DFT results

* trigonal Al2InN6Sc3 (P-3m1): PET-OMAD-S (machine-learned potential) lowest ω_opt(Γ) (< 0 if imaginary) 90.43 cm^-1, isotropically averaged linear thermal expansion coefficient (TEC) at room temperature 8.787 ppm/°C, mode-averaged Grüneisen parameter at room temperature 1.890, Cp (300 K) 231.0 J/(mol K), entropy at 298.15 K 205.2 J/(mol K)
* orthorhombic ordered Ga0.5Al0.5P0.5Sb0.5 (Pmm2): PET-OMAD-S (machine-learned potential) lowest ω_opt(Γ) (< 0 if imaginary) 75.31 cm^-1, isotropically averaged linear thermal expansion coefficient (TEC) at room temperature 4.287 ppm/°C, mode-averaged Grüneisen parameter at room temperature 0.526, Cp (300 K) 45.02 J/(mol K), entropy at 298.15 K 60.82 J/(mol K)
* rhombohedral NiSi4Zr (R-3m): PET-OMAD-S (machine-learned potential) lowest ω_opt(Γ) (< 0 if imaginary) 135.8 cm^-1, isotropically averaged linear thermal expansion coefficient (TEC) at room temperature 8.900 ppm/°C, basal-plane linear expansion coefficient α_⊥ at room temperature 7.277 ppm/°C, c-axis coefficient of thermal expansion (CTE) at room temperature 12.15 ppm/°C, mode-averaged Grüneisen parameter at room temperature 1.520, Cp (300 K) 130.50 J/(mol K)
* orthorhombic HfNTi2 (Cmmm): PBEsol lowest ω_opt(Γ) (< 0 if imaginary) 152.0 cm^-1, isotropically averaged linear thermal expansion coefficient (TEC) at room temperature 5.807 ppm/°C, mode-averaged Grüneisen parameter at room temperature 1.138, Cp (300 K) 83.88 J/(mol K), entropy at 298.15 K 92.84 J/(mol K)
* pyrite-type NiS2: PBEsol lowest ω_opt(Γ) (< 0 if imaginary) 131.6 cm^-1, isotropically averaged linear thermal expansion coefficient (TEC) at room temperature 10.28 ppm/°C, mode-averaged Grüneisen parameter at room temperature 1.428, Cp (300 K) 69.27 J/(mol K), entropy at 298.15 K 77.61 J/(mol K); vs experiment: heat capacity = 70.6 J/(mol K) (298 K), standard entropy = 72 J/(mol K) (298 K)
* V2Al (I4/mmm): r2SCAN lowest ω_opt(Γ) (< 0 if imaginary) 276.6 cm^-1, isotropically averaged linear thermal expansion coefficient (TEC) at room temperature 6.592 ppm/°C, mode-averaged Grüneisen parameter at room temperature 1.188, Cp (300 K) 68.37 J/(mol K), entropy at 298.15 K 71.46 J/(mol K)
* Ga2AlBAs4 (P-42m): PET-OMAD-S (machine-learned potential) lowest ω_opt(Γ) (< 0 if imaginary) 70.26 cm^-1, isotropically averaged linear thermal expansion coefficient (TEC) at room temperature 6.226 ppm/°C, mode-averaged Grüneisen parameter at room temperature 0.778, Cp (300 K) 177.04 J/(mol K), entropy at 298.15 K 230.96 J/(mol K)
* monoclinic GaNbO4 (P2/c): r2SCAN lowest ω_opt(Γ) (< 0 if imaginary) 134.8 cm^-1, isotropically averaged linear thermal expansion coefficient (TEC) at room temperature 5.088 ppm/°C, mode-averaged Grüneisen parameter at room temperature 1.127, Cp (300 K) 111.18 J/(mol K), entropy at 298.15 K 99.12 J/(mol K)
* NbRhSn (F-43m): r2SCAN lowest ω_opt(Γ) (< 0 if imaginary) 187.3 cm^-1, isotropically averaged linear thermal expansion coefficient (TEC) at room temperature 6.388 ppm/°C, mode-averaged Grüneisen parameter at room temperature 1.644, Cp (300 K) 70.95 J/(mol K), entropy at 298.15 K 94.68 J/(mol K)
* cubic NTaZr3 (Pm-3m): LDA lowest ω_opt(Γ) (< 0 if imaginary) 131.6 cm^-1, isotropically averaged linear thermal expansion coefficient (TEC) at room temperature 5.071 ppm/°C, mode-averaged Grüneisen parameter at room temperature 1.248, Cp (300 K) 111.75 J/(mol K), entropy at 298.15 K 153.30 J/(mol K)
* orthorhombic ordered Sc0.5In0.5N (Cmmm): r2SCAN lowest ω_opt(Γ) (< 0 if imaginary) 115.9 cm^-1, isotropically averaged linear thermal expansion coefficient (TEC) at room temperature 8.827 ppm/°C, mode-averaged Grüneisen parameter at room temperature 1.903, Cp (300 K) 40.70 J/(mol K), entropy at 298.15 K 39.90 J/(mol K)
* orthorhombic ordered ScAs0.75Sb0.25 (Cmmm): PET-OMAD-S (machine-learned potential) lowest ω_opt(Γ) (< 0 if imaginary) 90.00 cm^-1, isotropically averaged linear thermal expansion coefficient (TEC) at room temperature 11.54 ppm/°C, mode-averaged Grüneisen parameter at room temperature 1.511, Cp (300 K) 47.52 J/(mol K), entropy at 298.15 K 62.66 J/(mol K)
* rhombohedral MgPbSSe (R3m): PBEsol lowest ω_opt(Γ) (< 0 if imaginary) 74.25 cm^-1, isotropically averaged linear thermal expansion coefficient (TEC) at room temperature 17.00 ppm/°C, basal-plane linear expansion coefficient α_⊥ at room temperature 16.23 ppm/°C, c-axis coefficient of thermal expansion (CTE) at room temperature 18.56 ppm/°C, mode-averaged Grüneisen parameter at room temperature 1.857, Cp (300 K) 98.16 J/(mol K)
* HfZrC2 (P4/mmm): PET-OMAD-S (machine-learned potential) lowest ω_opt(Γ) (< 0 if imaginary) 163.4 cm^-1, isotropically averaged linear thermal expansion coefficient (TEC) at room temperature 5.546 ppm/°C, basal-plane linear expansion coefficient α_⊥ at room temperature 5.517 ppm/°C, c-axis coefficient of thermal expansion (CTE) at room temperature 5.603 ppm/°C, mode-averaged Grüneisen parameter at room temperature 1.465, Cp (300 K) 77.16 J/(mol K)
* orthorhombic AlC4Hf2Nb (Pmmm): PET-OMAD-S (machine-learned potential) lowest ω_opt(Γ) (< 0 if imaginary) 104.1 cm^-1, isotropically averaged linear thermal expansion coefficient (TEC) at room temperature 7.737 ppm/°C, mode-averaged Grüneisen parameter at room temperature 1.982, Cp (300 K) 153.04 J/(mol K), entropy at 298.15 K 152.96 J/(mol K)
* monoclinic AgInMg2S4 (Cm): r2SCAN lowest ω_opt(Γ) (< 0 if imaginary) 29.37 cm^-1, isotropically averaged linear thermal expansion coefficient (TEC) at room temperature 3.352 ppm/°C, mode-averaged Grüneisen parameter at room temperature 0.353, Cp (300 K) 180.32 J/(mol K), entropy at 298.15 K 256.40 J/(mol K)
* orthorhombic ordered In0.2Ga0.8N (Imm2): PET-OMAD-S (machine-learned potential) lowest ω_opt(Γ) (< 0 if imaginary) 94.56 cm^-1, isotropically averaged linear thermal expansion coefficient (TEC) at room temperature 3.916 ppm/°C, mode-averaged Grüneisen parameter at room temperature 0.785, Cp (300 K) 36.80 J/(mol K), entropy at 298.15 K 36.94 J/(mol K)
* orthorhombic AlMg4 (Immm): PET-OMAD-S (machine-learned potential) lowest ω_opt(Γ) (< 0 if imaginary) 86.87 cm^-1, isotropically averaged linear thermal expansion coefficient (TEC) at room temperature 30.29 ppm/°C, mode-averaged Grüneisen parameter at room temperature 1.879, Cp (300 K) 123.05 J/(mol K), entropy at 298.15 K 155.25 J/(mol K)
* orthorhombic BaMgSi (Pnma): PET-OMAD-S (machine-learned potential) lowest ω_opt(Γ) (< 0 if imaginary) 60.07 cm^-1, isotropically averaged linear thermal expansion coefficient (TEC) at room temperature 14.37 ppm/°C, mode-averaged Grüneisen parameter at room temperature 1.012, Cp (300 K) 71.73 J/(mol K), entropy at 298.15 K 106.86 J/(mol K)
* tetragonal Ba2CdO6W (I4/m): PBEsol lowest ω_opt(Γ) (< 0 if imaginary) 44.04 cm^-1, average ε_∞ 4.908, isotropically averaged linear thermal expansion coefficient (TEC) at room temperature 10.79 ppm/°C, mode-averaged Grüneisen parameter at room temperature 1.783, Cp (300 K) 210.8 J/(mol K), entropy at 298.15 K 271.2 J/(mol K)
* CsCd4As3 (P4/mmm): r2SCAN lowest ω_opt(Γ) (< 0 if imaginary) 39.53 cm^-1, isotropically averaged linear thermal expansion coefficient (TEC) at room temperature 21.83 ppm/°C, mode-averaged Grüneisen parameter at room temperature 1.328, Cp (300 K) 199.84 J/(mol K), entropy at 298.15 K 377.52 J/(mol K)
* SrCaAuP (F-43m): r2SCAN lowest ω_opt(Γ) (< 0 if imaginary) 80.25 cm^-1, isotropically averaged linear thermal expansion coefficient (TEC) at room temperature 18.03 ppm/°C, mode-averaged Grüneisen parameter at room temperature 1.789, Cp (300 K) 99.32 J/(mol K), entropy at 298.15 K 169.88 J/(mol K)
* trigonal CdO3Sr2 (P-3m1): PBEsol lowest ω_opt(Γ) (< 0 if imaginary) 82.96 cm^-1, isotropically averaged linear thermal expansion coefficient (TEC) at room temperature 13.45 ppm/°C, basal-plane linear expansion coefficient α_⊥ at room temperature 12.57 ppm/°C, c-axis coefficient of thermal expansion (CTE) at room temperature 15.20 ppm/°C, mode-averaged Grüneisen parameter at room temperature 1.791, Cp (300 K) 136.74 J/(mol K)
* hexagonal C2SiTi (P63mc): r2SCAN lowest ω_opt(Γ) (< 0 if imaginary) 107.1 cm^-1, isotropically averaged linear thermal expansion coefficient (TEC) at room temperature 2.516 ppm/°C, basal-plane linear expansion coefficient α_⊥ at room temperature 3.618 ppm/°C, c-axis coefficient of thermal expansion (CTE) at room temperature 0.311 ppm/°C, mode-averaged Grüneisen parameter at room temperature 0.629, Cp (300 K) 63.60 J/(mol K)